lanthanum yttrium oxide (LaY3O6) (R3, no. 146), -1.2% biaxial strain in the (0001) plane
functional: GGA-PBE
harmonic average of the effective mass of holes over crystal directions: 1.732 m0